At the r2SCAN meta-GGA level, the (001) facet of scheelite samarium vanadate (remark: 4f levels left out) shows a surface ionization energy of 7.3 eV.
At the GGA-PBEsol level, the (100) facet of SnLa2Se5 in No. 55 (8.1 Å film) shows a surface ionization energy of 5.8 eV.
According to r2SCAN meta-GGA, the (110) facet of ZrCa2O4 in No. 55 (terminated by Ca over O, from the bulk band edges) has a surface ionization energy of 4.5 eV.
According to r²SCAN+U, the (001) surface of ZnMn2O4 in I41/amd (ending in half a plane of Zn over Mn2O4, from the bulk band edges) has a surface ionization energy of 5.6 eV.
At the HSE06 hybrid DFT level, the (100) facet of La10S19 in No. 86 (terminated by S over La2S2, from the bulk band edges) shows a surface ionization energy of 4.8 eV.
At the HSE06 hybrid DFT level, the (010) surface of Ag2ZnIn2S5 in Cm (ending in Ag2ZnIn2S5 over Ag2ZnIn2S5, from the bulk band edges) shows a surface ionization energy of 6.0 eV.
At the r2SCAN meta-GGA level, the (112) facet of AgSrAsO4 in No. 63 (terminated by O over O, from the bulk band edges) shows a surface ionization energy of 5.4 eV.
At the DFT-LDA level, a sheet of Bi2STeI2 in No. 6 (3 layers) (remark: doubtful) shows a surface ionization energy of 6.3 eV.
At the r2SCAN meta-GGA level, the (110) facet of Ga2Cu2Se3S in No. 5 (terminated by S over Ga, from the bulk band edges) shows a surface ionization energy of 5.3 eV.
At the HSE06 hybrid DFT level, the (010) facet of AlGa7O12 in No. 2 (terminated by O over Ga, O and Ga, from the bulk band edges) shows a surface ionization energy of 8.7 eV.
According to HISS+SOC, a sheet of GaInSeTe in No. 186 (3 layers) (remark: doubtful) has a surface ionization energy of 6.2 eV.
According to DFT-LDA, the (010) facet of Sn2Pb5Se7 in No. 12 (13.4 Å film) has a surface ionization energy of 4.6 eV.